Calculations on monoclinic In5 Sn2 in C2/m, monoclinic with r²SCAN yield a Sn-site Vzz of 8.19 ×10²¹ V/m² and a quadrupole asymmetry parameter for tin of 0.09.
Calculations on cubic As5 La3 O12 in I-43m, cubic with r²SCAN yield a La-site Vzz of -22.6 ×10²¹ V/m², a quadrupole asymmetry parameter for lanthanum of 0.00, a La quadrupolar coupling constant CQ (absolute value) of 112 MHz and a maximum lanthanum nuclear quadrupole resonance (NQR) frequency of 24.1 MHz.
With r²SCAN, we obtain for orthorhombic Ba2 Rh5 Sb4 in Fmmm, orthorhombic a Ba-site Vzz of 8.11 ×10²¹ V/m², a quadrupole asymmetry parameter for barium of 0.69, a Ba quadrupolar coupling constant CQ (absolute value) of 46.3 MHz, a maximum barium nuclear quadrupole resonance (NQR) frequency of 24.9 MHz, a Sb-site Vzz of -15.2 ×10²¹ V/m² and a quadrupole asymmetry parameter for antimony of 0.47.
Calculations on orthorhombic Gd1 I1 Se1 in Pmmn, orthorhombic with r2SCAN+rVV10 yield a Gd-site Vzz of -1.77 ×10²¹ V/m², a quadrupole asymmetry parameter for gadolinium of 0.08, a Gd quadrupolar coupling constant CQ (absolute value) of 54.2 MHz, a maximum gadolinium nuclear quadrupole resonance (NQR) frequency of 27.2 MHz, a Se-site Vzz of 1.37 ×10²¹ V/m² and a quadrupole asymmetry parameter for selenium of 0.30.